Computed values

Q: What does r2SCAN meta-GGA give for a C15 Ni<sub>2</sub>Sc(210) slab (nonmagnetic calculation)?
A: The WF is 3.83 eV.